Simulation summary

r2SCAN+SOC gives free holes in CaSnP2O8 (#12) a (PF/τ)_max (300 K) of 14 ×10¹⁰ W/(m K² s), a (PF/τ)_max (600 K) of 23 ×10¹⁰ W/(m K² s) and a (PF/τ)_max (900 K) of 26 ×10¹⁰ W/(m K² s).
HSE06+SOC predicts that free holes in IrLuSi (#62) has a (PF/τ)_max (600 K) of 0.00079 ×10¹⁰ W/(m K² s) and a (PF/τ)_max (900 K) of 0.0094 ×10¹⁰ W/(m K² s).
r2SCAN+SOC gives electrons in Ba2SrSnS4 (Imma) a (PF/τ)_max (300 K) of 8.0 ×10¹⁰ W/(m K² s), a (PF/τ)_max (600 K) of 26 ×10¹⁰ W/(m K² s) and a (PF/τ)_max (900 K) of 48 ×10¹⁰ W/(m K² s).
r2SCAN+SOC gives electrons as charge carriers in ErB2C2 (#127) (remark: The undoped crystal's own electrons and holes change the coefficient by 10 μV/K or more up to 10²⁰ per cm³ at 300 K, up to 10²¹ at 600 K and up to 10²¹ at 900 K, and the second set's often at heavier doping and lower temperature too. Those values hang on the overlap, and on giving electrons and holes the same relaxation time. r2SCAN can close a real gap. In the DFT code and without spin-orbit coupling, HSE06 gives these bands no gap) a (PF/τ)_max (300 K) of 1.9 ×10¹⁰ W/(m K² s), a (PF/τ)_max (600 K) of 5.9 ×10¹⁰ W/(m K² s) and a (PF/τ)_max (900 K) of 10 ×10¹⁰ W/(m K² s).
r2SCAN+SOC predicts that electrons as charge carriers in PbSe (#63) (remark: The undoped crystal's own electrons and holes change the coefficient by 10 μV/K or more up to 10¹⁹ per cm³ at 900 K, and the second set's often at heavier doping and lower temperature too. Those values hang on the gap, and on giving electrons and holes the same relaxation time. r2SCAN usually makes a gap too narrow. HSE06 gives these bands a gap of 0.88 eV) has a (PF/τ)_max (300 K) of 18 ×10¹⁰ W/(m K² s), a (PF/τ)_max (600 K) of 56 ×10¹⁰ W/(m K² s) and a (PF/τ)_max (900 K) of 95 ×10¹⁰ W/(m K² s).
r2SCAN+SOC gives holes in MgHg2CdS4 (I-42m) (remark: The undoped crystal's own electrons and holes change the coefficient by 10 μV/K or more up to 10¹⁸ per cm³ at 900 K, and the second set's often at heavier doping and lower temperature too. Those values hang on the gap, and on giving electrons and holes the same relaxation time. r2SCAN usually makes a gap too narrow. HSE06 gives these bands a gap of 1.74 eV) a (PF/τ)_max (300 K) of 16 ×10¹⁰ W/(m K² s), a (PF/τ)_max (600 K) of 47 ×10¹⁰ W/(m K² s) and a (PF/τ)_max (900 K) of 73 ×10¹⁰ W/(m K² s).
r2SCAN+SOC gives electrons as charge carriers in TaS3 (#11) (remark: The undoped crystal's own electrons and holes change the coefficient by 10 μV/K or more up to 10¹⁹ per cm³ at 300 K, up to 10²⁰ at 600 K and up to 10²⁰ at 900 K, and the second set's often at heavier doping and lower temperature too. Those values hang on the gap, and on giving electrons and holes the same relaxation time. r2SCAN usually makes a gap too narrow. HSE06 gives these bands a gap of 0.49 eV) a (PF/τ)_max (300 K) of 4.6 ×10¹⁰ W/(m K² s), a (PF/τ)_max (600 K) of 10 ×10¹⁰ W/(m K² s) and a (PF/τ)_max (900 K) of 11 ×10¹⁰ W/(m K² s).
HSE06+SOC gives free holes in Y4N2Te2S (#12) a (PF/τ)_max (300 K) of 7.9 ×10¹⁰ W/(m K² s), a (PF/τ)_max (600 K) of 16 ×10¹⁰ W/(m K² s) and a (PF/τ)_max (900 K) of 27 ×10¹⁰ W/(m K² s).